First-principles data

Formula & Symmetry & System & Theory & Result & measured \\
\hline
trigonal K3MoNaO8W & P3m1, no. 156 & - & G0W0+BSE & binding energy of the lowest zero-momentum exciton 3.120 eV; lowest dipole-allowed exciton energy 4.353 eV; index of refraction n at a wavelength of 589 nm accounting for electron-hole attraction 1.691 & - \\
tetragonal sodium metaborate & I-42d, no. 122 & constrained to the AgBO2 lattice & HSE06+BSE & binding energy of the lowest zero-momentum exciton 1.034 eV; index of refraction n at a wavelength of 589 nm accounting for electron-hole attraction 1.701 & unstrained NaBO2 (R-3c): refractive index = 1.57 (at 589 nm, middle principal value) \\
BeO & F-43m & -1.5% biaxial strain in the (001) plane & HSE06+BSE & binding energy of the lowest zero-momentum exciton 0.635 eV; lowest dipole-allowed exciton energy 8.925 eV; index of refraction n at a wavelength of 589 nm accounting for electron-hole attraction 1.822 & unstrained BeO (bromellite (wurtzite type), P63mc): refractive index = 1.719 (at 589 nm); unstrained BeO (wurtzite, P63mc): exciton binding energy = 175 meV \\
trigonal BaO8Ta2Ti & P-3m1, no. 164 & constrained to the BaTiV2O8 lattice & HSE06+BSE & binding energy of the lowest zero-momentum exciton 0.885 eV; index of refraction n at a wavelength of 589 nm accounting for electron-hole attraction 2.085 & - \\